At the r2SCAN+rVV10 level, aluminum phosphate [Fddd] shows a cell volume V (96 atoms) of 1976 Å³.
According to r2SCAN+rVV10, Na2SnAs2 [P-4m2] has a cell volume V of 123.0 Å³ and a number of atoms in the cell of 5.
According to DFT-PBE, wurtzite CdS [P63mc] has a cell volume V (4 atoms) of 104.2 Å³.
At the rSCAN level, Cd3S2Se [P3m1] shows a cell volume V of 159.0 Å³ and a number of atoms in the cell of 6.
At the WC level, silver [Fm-3m] shows a cell volume V (4 atoms) of 67.88 Å³ and a volume per atom of 16.97 Å³.
According to SevenNet-0+D3(BJ) (machine-learned potential), W2MoS3Se3 [Cm] has a cell volume V of 336.0 Å³, a number of formula units Z of 2 and a volume per atom of 18.67 Å³.
According to DFT (r2SCAN), Y3PdPt [P-1] has a cell volume V (10 atoms) of 256.8 Å³ and a volume per atom of 25.68 Å³.
According to PET-OMAD-S (machine-learned potential), GeSb2Se2Te2 [Imm2] has a cell volume V (Z = 2) of 398.2 Å³ and a volume per atom of 28.44 Å³.
According to DFT (r2SCAN), cuprite cuprous oxide has a cell volume V (6 atoms) of 76.53 Å³.
According to DFT (r2SCAN), O3-type sodium cobalt oxide has a cell volume V (hexagonal axes, Z = 3) of 111.3 Å³.
At the r2SCAN+U level, lithium perrhenate [Fdd2] shows a cell volume V of 983.0 Å³ and a number of formula units Z of 8.
At the PET-OMat-S (machine-learned potential) level, Al4PAsSb2 [P3m1] shows a cell volume V of 208.3 Å³ and a number of formula units Z of 1.
According to DFT-PBE, Li3Ce2Hg9 [P-4m2] has a cell volume V of 319.8 Å³, a number of atoms in the cell of 14 and a volume per atom of 22.84 Å³.
According to DFT (r2SCAN), CuInGeO4 [I-4] has a cell volume V of 204.7 Å³ and a number of atoms in the cell of 14.
At the PET-OMat-S (machine-learned potential) level, CoPd5 [Cmmm] shows a cell volume V of 176.5 Å³ and a number of atoms in the cell of 12.
At the DFT-PBE level, ordered Hf0.5Zr0.5 [P-6m2] shows a cell volume V of 45.89 Å³ and a number of atoms in the cell of 2.